Computed values

Calculations on a 2D sheet of TiSn2TaS8 (space group P2/m) (thickness 1 layer) with r²SCAN+D3(BJ) yield a cleavage energy of 0.3 J/m².
With r²SCAN+D3(BJ), we obtain for a sheet of Pd5BiSe2 (space group I4/mmm) (2 layers) a cleavage energy of 0.7 J/m².
With r²SCAN+D3(BJ), we obtain for a 2D sheet of Bi2Se2Te (space group R3m) (2 layers thick) a cleavage energy of 0.4 J/m².
Calculations on a 2D sheet of HfTiSSe3 (space group C2/m) (2 layers thick) with r²SCAN+D3(BJ) yield a cleavage energy of 0.4 J/m².
With rVV10, we obtain for a 2D sheet of Sn2PtS4Se2 (space group Cm) (2 layers thick) a cleavage energy of 0.4 J/m².
With r²SCAN+D3(BJ), we obtain for a 2D sheet of TaNiTe2 (space group Pmna) (thickness 1 layer) a cleavage energy of 0.5 J/m².
With rVV10, we obtain for a 2D sheet of Sn3CuO4 (space group Amm2) (2 layers thick) a cleavage energy of 0.4 J/m².
With r²SCAN+D3(BJ), we obtain for a 2D sheet of W3Mo2S7Se3 (space group Cm) (thickness 1 layer) a cleavage energy of 0.5 J/m².
Calculations on a sheet of Ti2Pt3S5Se5 (space group Cm) (2 layers) with r²SCAN+D3(BJ) yield a cleavage energy of 0.4 J/m².
With r²SCAN+D3(BJ), we obtain for a 2D sheet of Nb3Se2 (space group I4/mmm) (2 layers thick) a cleavage energy of 0.6 J/m².
With MACE-MPA-0+D3(BJ) (machine-learned potential), we obtain for a 2D sheet of Nb2Sn3S6Se4 (space group Cm) (2 layers thick) a cleavage energy of 0.4 J/m².
With rev-vdW-DF2, we obtain for a 2D sheet of GeSSe (space group P21/c) (thickness 1 layer) a cleavage energy of 0.3 J/m².
With r²SCAN+D3(BJ), we obtain for a sheet of Hf2TaSe4Te2 (space group C2/m) (2 layers) a cleavage energy of 0.4 J/m².